| compound | symmetry | functional | remark | result | lab value |
|---|---|---|---|---|---|
| CaNb4O11 | #182 | DFT-r2SCAN | - | formation energy relative to the convex hull 2 meV per atom; cohesive energy of the solid 6.71 eV per atom; theoretical density 4.72 g/cm3 | - |
| chalcopyrite CuBS2 | - | DFT-r2SCAN | - | net magnetic moment μ 0.0 μ_B/atom | - |
| Sr2Pd3Zn | P63/mmc | DFT-r2SCAN | - | formation energy per atom -0.6 eV per atom | - |
| Cu2GeTe3 | #8 | SCAN | - | electronic density of states near the Fermi level (within about 0.4 eV) 0.207 states/eV per atom | - |
| Ho6Mn23 | #225 | DFT-r2SCAN | - | number of interstitial electrons per formula unit 0.13 | - |
| AgBiS2 | #166 | r2SCAN + SOC | The undoped crystal's own electrons and holes change the coefficient by 10 μV/K or more up to 10¹⁹ per cm³ at 600 K and up to 10²⁰ at 900 K, and the second set's often at heavier doping and lower temperature too. Those values hang on the gap, and on giving electrons and holes the same relaxation time. r2SCAN usually makes a gap too narrow. HSE06 gives these bands a gap of 0.67 eV | Seebeck coefficient Sa of the undoped material at 300 K -84 uV/K; Seebeck coefficient Sa of the undoped material at 600 K 24 uV/K; Seebeck coefficient Sa of the undoped material at 900 K 70 uV/K; Sc (undoped, 300 K) 750 uV/K; Sc (undoped, 600 K) 564 uV/K; Sc (undoped, 900 K) 449 uV/K | - |
| KIrAsO6 | P312 | DFT-r2SCAN | - | mean Ir spin magnetic moment including the spin polarization it induces 2.9 μ_B | - |
| ScTiRuRh | #99 | DFT-r2SCAN | - | Rh 4d orbital occupancy per atom 8.4; normalized first moment of the occupied Rh 4d projected density of states about EF -3.26 eV | - |
| Ba2NiAuAs2 | P-6m2 | r2SCAN+rVV10 | - | Im ε_inter at ħω = 3 eV 6.0; Im ε_inter at ħω = 5 eV 6.9 | - |
| InCl | #63 | r2SCAN+rVV10 | - | % change in a per 1% change in cell volume 0.55; percent change in lattice parameter b per 1% change in volume 0.38; percent c-axis strain at 1% volumetric strain 0.07 | - |
| Ta | #229 | rev-vdW-DF2 | - | elastic constant C33 276 GPa; elastic constant C44 72.4 GPa; elastic constant C66 72.4 GPa | C44 = 82.5 GPa (single crystal) |
| Na2PuSe3 | #12 | r2SCAN+rVV10 | - | calculated Eg (direct) 0.56 eV; calculated band gap with SOC 0.38 eV | - |
| PbCo2SbO6 | R3 | r2SCAN+U | - | separation of the two highest valence bands in the VBM spin channel 0.00 eV | - |
| Sc5BSe4 | I4/m | DFT-r2SCAN | - | density of states at the Fermi level 0.38 per eV per atom | - |
| InP(110) with a trigonal SiO2(01-11) overlayer | - | r2SCAN+rVV10 with HSE06 band edges | - | valence band offset of SiO2 with respect to InP -3.42 eV; conduction band offset of SiO2 with respect to InP 3.07 eV | - |
| Na4TcO5 | #2 | DFT-r2SCAN | - | dNN(Tc–O) 1.86 Å; dNN(Na–O) 2.25 Å | - |